Computed values

| Crystal | Symmetry | Theory | Result |
|---|---|---|---|
| CsCl-type CaPd | Pm-3m | RPBE | volume of the unit cell 46.31 Å³; number of atoms in the cell 2; volume per atom 23.15 Å³ |
| Na₂Ga₂Si₃GeO₁₂ | P1 | PBEsol | volume of the unit cell (20 atoms) 215.8 Å³ |